We ran DFT-HSE06 on Cr$_{2}$O$_{9}$Sr$_{3}$Ti [C2] and found that its max. abs. magnetic moment per Cr atom (within atomic spheres) is 1.64 Bohr magnetons. We ran DFT-r2SCAN on Al$_{2}$CrFe [Fm$\bar{3}$m] and found that its calculated electronic band gap is 0.00 eV. We ran DFT-HSE06 on Cu (interstitial) at the boundary between the Si$_{0.75}$Ge$_{0.25}$ layer and the underlying Si(001) (1.69×10¹⁴ cm⁻²) (remark: the alloy is an ordered stand-in) and found that its relative energy of an interstitial in bulk silicon (main interface site as zero) is 0.02 eV, its energy of an interstitial at the interface relative to the main interface site is 0.00 eV and its interstitial energy in the Si$_{0.75}$Ge$_{0.25}$ interior with respect to the main interface site is 0.07 eV. When Ba$_{2}$CdPSb [P2$_{1}$/m] is calculated with r²SCAN+rVV10 shifted to the HSE06 gap, the refractive index (589 nm, 52° from c) is 3.60, the refractive index at 589 nm for light polarized at 37° to a is 3.79 and the refractive index along the b axis at 589 nm is 4.29.